DFT results

Formula & Symmetry & Method & Result \\
\hline
Ge3Se2Te & P3m1 & r2SCAN+rVV10 & cell volume V (6 atoms) 145.4 Å³ \\
orthorhombic ScCuSTe & No. 25 & DFT (PBEsol) & cell volume V (Z = 1) 82.63 Å³ \\